Simulation summary

Ir3CuY4 (Im-3m); DFT-PBEsol; cell volume V 312.1 Å³; number of atoms in the cell 16
GeSb2S4 (I-4m2); PET-MAD-S 1.6 (machine-learned potential); cell volume V 325.1 Å³; number of atoms in the cell 14
Fe2Mg3O7 (Cmc2_1); r2SCAN+U; cell volume V 468.0 Å³; number of atoms in the cell 48
ZnMg2 (P-6m2); revPBE; cell volume V 120.3 Å³; number of formula units Z 2; volume per atom 20.05 Å³
GaAl2Sb3 (Imm2); DFT (LDA); cell volume V 341.8 Å³; number of atoms in the cell 12
3C-carborundum; DFT (r2SCAN); cell volume V (Z = 4) 82.56 Å³
BiLaO2Te (I4mm); hybrid DFT (HSE06); cell volume V 211.1 Å³; number of formula units Z 2; volume per atom 21.11 Å³
Ga4Ni24FeSi3 (Pm-3m); DFT (r2SCAN); cell volume V (Z = 1) 345.3 Å³
RhRu9 (P-6m2); SevenNet-0 (machine-learned potential); cell volume V 139.9 Å³; number of atoms in the cell 10; volume per atom 13.99 Å³
CuPt2Co4 (R-3m); DFT-PBEsol; cell volume V (hexagonal axes, Z = 3) 256.9 Å³
CSi7 (Amm2); GFN1-xTB (tight binding); cell volume V (16 atoms) 305.3 Å³; volume per atom 19.08 Å³
ZrSe2Cl2 (P-1); r2SCAN+D3(BJ); cell volume V (Z = 2) 255.1 Å³
YAlTe3 (Pnma); DFT (r2SCAN); cell volume V (Z = 4) 672.4 Å³
Sn3Ge2Si (P3m1); DFT (LDA); cell volume V (Z = 1) 160.8 Å³; volume per atom 26.80 Å³
Co3Lu2Si5 (C2/c); DFT (r2SCAN); cell volume V (40 atoms) 563.2 Å³; volume per atom 14.08 Å³
SnHfGeSiO8 (Pmmm); DFT (r2SCAN); cell volume V 126.9 Å³; number of atoms in the cell 12; volume per atom 10.57 Å³
NiCo2HfSi4 (Pm); SevenNet-0 (machine-learned potential); cell volume V 106.1 Å³; number of formula units Z 1
SrTi2ZrO6 (P4/mmm); DFT-PBEsol; cell volume V (Z = 1) 113.6 Å³
aluminium antimonide (AlSb); PET-OMAD-S+D3(BJ) (machine-learned potential); cell volume V 225.6 Å³; number of formula units Z 4
NiCeBaSe4 (P2_1/m); r2SCAN+rVV10; cell volume V 364.6 Å³; number of formula units Z 2
InScAl2N4 (P2/m); SCAN; cell volume V 80.68 Å³; number of formula units Z 1
NaGeSbO5 (Pna2_1); DFT (r2SCAN); cell volume V (64 atoms) 899.8 Å³; volume per atom 14.06 Å³
Fe3Mg2Ge (R-3m); PET-OMat-S (machine-learned potential); cell volume V (hexagonal axes, 18 atoms) 261.3 Å³
Sn2PbSrO6 (P4/nbm); DFT-PBEsol; cell volume V 267.4 Å³; number of atoms in the cell 20